compound & space group & method & result \\
\hline
L12 FeNi$_{3}$ & Pm-3m, no. 221 & EAM (force field) & cell volume (Z = 1) 41.47 Å³ \\
Zn$_{2}$Sn$_{2}$AsBi$_{3}$ & C2, no. 5 & DFT-HSE06 & cell volume (Z = 2) 515.2 Å³ \\
BaY$_{2}$O$_{2}$ & I4/mmm, no. 139 & DFT (LDA) & cell volume (Z = 2) 263.0 Å³ \\
MgO & P6$_{3}$mc, no. 186 & DFT (LDA) & cell volume (12 atoms) 140.8 Å³; volume per atom 11.73 Å³ \\
Y2Pt9Cu & P4/mmm & DFT-r2SCAN & cell volume 195.6 Å³; number of atoms in the cell 12; volume per atom 16.30 Å³ \\
CoAgCu$_{2}$ & Pmm2, no. 25 & EAM (force field) & cell volume (Z = 2) 106.4 Å³ \\
metacinnabar (HgS) & - & PET-OMat-S+D3(BJ) (machine-learned potential) & cell volume (8 atoms) 207.5 Å³ \\
Ba$_{3}$OS$_{2}$ & P-3m1, no. 164 & DFT-HSE06 & cell volume 170.9 Å³; number of formula units Z 1 \\
cubic ZnTe & - & DFT-HSE06 & cell volume (Z = 4) 232.1 Å³ \\
C29H4 & P-3m1 & r2SCAN+rVV10 & cell volume (Z = 2) 536.6 Å³ \\
RbFeSiO4 & P312 & DFT-r2SCAN & cell volume (14 atoms) 224.6 Å³ \\
Ba$_{3}$Sc$_{2}$O$_{5}$F$_{2}$ & I4/mmm, no. 139 & DFT (LDA) & cell volume 363.4 Å³; number of atoms in the cell 24 \\
BiSbSe$_{2}$Te & R3m, no. 160 & SevenNet-0+D3(BJ) (machine-learned potential) & cell volume (hexagonal axes, 15 atoms) 433.5 Å³; volume per atom 28.90 Å³ \\
NbAu$_{3}$Zn$_{2}$ & P4/mmm, no. 123 & BEEF-vdW & cell volume 102.9 Å³; number of formula units Z 1 \\
Ni$_{2}$MoGa & I4/mmm, no. 139 & DFT-PBE & cell volume 103.4 Å³; number of atoms in the cell 8 \\
Li2CdGe & Fm-3m & DFT-r2SCAN & cell volume (Z = 4) 260.0 Å³ \\
Yb$_{3}$S$_{2}$F$_{4}$ & I4/mmm, no. 139 & DFT-r2SCAN & cell volume (Z = 2) 276.3 Å³ \\
CaAgSb & P63mc & PET-OMAD-S (machine-learned potential) & cell volume (6 atoms) 143.8 Å³ \\
CdCl$_{2}$ & P-3m1, no. 164 & DFT (LDA) & cell volume (3 atoms) 68.68 Å³; volume per atom 22.89 Å³ \\
AgCd2InS4 & Cm & r2SCAN+rVV10 & cell volume 394.4 Å³; number of atoms in the cell 16 \\
CdZnSb$_{2}$ & P2$_{1}$/c, no. 14 & DFT-r2SCAN & cell volume 429.8 Å³; number of atoms in the cell 16; volume per atom 26.86 Å³ \\
KU$_{2}$Se$_{6}$ & Pnma, no. 62 & r2SCAN+rVV10 & cell volume (Z = 4) 1043 Å³ \\
Mg$_{4}$Te$_{3}$O & P-43m, no. 215 & DFT (LDA) & cell volume 201.2 Å³; number of formula units Z 1 \\
CaLi & Pm-3m & DFT-HSE06 & cell volume (2 atoms) 64.88 Å³; volume per atom 32.44 Å³ \\